formula & symmetry & functional & DP constant for holes [eV] \\
\hline
ordered ZnTe$_{0.5}$S$_{0.5}$ & Cm, no. 8 & strained cells' levels (r2SCAN, without spin-orbit coupling) & 3.1 \\